| formula | space group | theory | plasma energy ħω_p [eV] | rms electron group velocity at EF [×10⁵ m/s] | ρλ [×10⁻¹⁶ Ω m²] | smallest principal plasma frequency [eV] | ħω_p (max) [eV] | ρ × λ (best axis) [×10⁻¹⁶ Ω m²] |
|---|---|---|---|---|---|---|---|---|
| Zr3Hf2P2Te4 | R-3m | r2SCAN+rVV10 | 2.05 | 3.69 | 51.8 | 0.87 | 2.43 | 37.5 |
| CaCu4Sb2 | R-3m | r²SCAN | 3.66 | 6.06 | 23.9 | 3.42 | 3.78 | 22.4 |